Simulation summary

* orthorhombic zinc vanadium sulfide (ZnV2S4) in No. 46: r2SCAN specific isochoric heat capacity cv at T = 298 K 0.523 J g⁻¹ K⁻¹
* triclinic Sr3Si2B6O16 in No. 2: r2SCAN specific isochoric heat capacity cv at T = 298 K 0.604 J g⁻¹ K⁻¹
* monoclinic Ba2SiTe2S2 in No. 11: r2SCAN+rVV10 specific isochoric heat capacity cv at T = 298 K 0.259 J g⁻¹ K⁻¹
* Sr6Sc2Al4O15 in C2: r2SCAN specific isochoric heat capacity cv at T = 298 K 0.537 J g⁻¹ K⁻¹